Simulation summary

1. Al<sub>23</sub>GdO<sub>48</sub>Si<sub>6</sub> [Pm]: PBE0 cell volume 746.5 Å³, number of formula units Z 1
2. BaCa2Ag2In2 [R-3m]: DFT (r2SCAN) cell volume (hexagonal axes, 21 atoms) 656.2 Å³
3. Nb<sub>2</sub>S [P4/nmm]: r2SCAN+D3(BJ) cell volume V 101.4 Å³, number of atoms in the cell 6, volume per atom 16.91 Å³
4. Ni2Mo3O8 [P63mc]: revPBE+D3 (remark: D3 may have made this false) unit cell volume 288.3 Å³, number of formula units Z 2
5. TiS2 [Pbcn]: DFT (r2SCAN) unit-cell volume (Z = 4) 229.9 Å³
6. CoO<sub>5</sub>SrY<sub>2</sub> [Immm]: PET-OMat-S (machine-learned potential) cell volume V (Z = 2) 244.7 Å³
7. C<sub>5</sub>Ge<sub>3</sub> [P-43m]: GFN1-xTB (tight binding) unit cell volume (8 atoms) 82.85 Å³
8. As<sub>15</sub>PdZr<sub>16</sub> [Im-3m]: DFT (r2SCAN) volume of the unit cell 1300 Å³, number of atoms in the cell 64, volume per atom 20.32 Å³
9. S<sub>2</sub>Se<sub>3</sub>Sn<sub>4</sub> [C2/m]: r2SCAN+rVV10 unit cell volume 475.6 Å³, number of formula units Z 2, volume per atom 26.42 Å³
10. Pb2SnTiO6 [Amm2]: DFT-PBEsol volume of the conventional unit cell 262.1 Å³, number of formula units Z 2
11. SiO2 [P6322]: SCAN conventional cell volume (Z = 4) 188.6 Å³
12. wurtzite InN [P63mc]: PBE+D3 cell volume (4 atoms) 64.06 Å³